Calculated properties

r²SCAN predicts that Na₃LiZn₂Si₂S₈ [P4̄] has a magnetic moment of 0.00 μB/formula unit.
HSE06+D3 predicts that CaHgO₂ [R3̄m] has a total spin moment of 0.00 μB/formula unit.